DFT results

* SrPd2In (Pmmn): DFT (r2SCAN) rigidity modulus 21.5 GPa, elastic modulus (E) 56.6 GPa, Poisson coefficient 0.32, density ρ 7.24 g/cc, bulk modulus −V(∂P/∂V) 50.1 GPa, Ranganathan–Ostoja-Starzewski anisotropy index 1.2
* TiTaWMo (Pmmm): DFT (PBEsol) lowest Γ-point phonon frequency excluding acoustic modes (imaginary reported as negative) 125.3 cm-1, electron-phonon coupling constant λ 0.776, mean free path l_e of conduction electrons at 300 K 4.191 nm